First-principles data

| Compound | Space group | Case | Functional | Calculated smallest direct gap [eV] |
|---|---|---|---|---|
| Hg4Zn2SeTe5 | Cm | - | HSE06 hybrid DFT | 0.380 |
| YMoN3 | Ama2 | -1.5% (010) biaxial strain | HSE06 hybrid DFT | 2.452 |